Simulation summary

At the r2SCAN+rVV10 level, CaAlGeH [P3m1] shows a volume of the unit cell (4 atoms) of 70.08 Å³.